At the r2SCAN level, MgSbAs [Cmc21] shows a cell volume V of 906.7 Å³, a number of formula units Z of 12 and a volume per atom of 25.19 Å³.